First-principles data

Calculations on the 189Os Mössbauer spectrum of Os2O5 (C2/c) with r2SCAN meta-GGA yield an Os isomer shift relative to a ¹⁸⁹Ir source of 0.06 mm/s. Calculations on the 189Os Mössbauer spectrum of Li₄GaOsO₆ (C2) with r2SCAN meta-GGA yield an Os isomer shift relative to a ¹⁸⁹Ir source of -0.21 mm/s. Calculations on the 189Os Mössbauer spectrum of Rb2SrOs2O7 (I4/mmm) with r2SCAN meta-GGA yield an Os isomer shift relative to a ¹⁸⁹Ir source of 0.25 mm/s. Calculations on the 189Os Mössbauer spectrum of Rb₅OsO₆ (C2/m) with r2SCAN meta-GGA yield an Os isomer shift relative to a ¹⁸⁹Ir source of -1.65 mm/s. Calculations on the 189Os Mössbauer spectrum of K₂SrOsO₆ (I4/m) with r2SCAN meta-GGA yield an Os isomer shift relative to a ¹⁸⁹Ir source of -2.87 mm/s.